formula  space group  theory  result
SrSe2  I4/mcm  r2SCAN+rVV10  bulk modulus 47 GPa
orthorhombic NbNi₃Au₂  Cmmm, orthorhombic  r²SCAN  field gradient Vzz (Nb) 2.12 ×10²¹ V/m²; field gradient's asymmetry (Nb) 0.35; quadrupole coupling size (Nb) 16.4 MHz; highest NQR line (Nb) 2.71 MHz
monoclinic Y₄C₇  P2₁/c, monoclinic  r²SCAN  mean on site force constant (Y) 162 N/m; mean on site force constant (C) 411 N/m
monoclinic MgPd₂Ga₂  C2/c, monoclinic  r²SCAN  states at the Fermi level 0.24 per eV per atom